First-principles data

C9H10N4S2 [P-1], point defect Si_{N}, site 2i at 0.28 0.49 0.97 by r²SCAN+rVV10 with HSE06 band edges => ZPL for capture of a valence-band hole (initial charge state -1) 2.41 eV, lattice relaxation energy for hole capture by the -1 charge state 0.70 eV, avg. phonon energy (h⁺ capture at q = -1) 73 meV, classical activation barrier to radiationless hole capture at a centre of charge -1 1.03 eV, emission peak energy for radiative hole capture in charge state -1 1.71 eV, photoluminescence linewidth at 300 K for recombination of a valence-band hole with the defect in charge state -1 0.57 eV
GdSi [Pnma] by optB88-vdW => formation enthalpy -0.78 eV/atom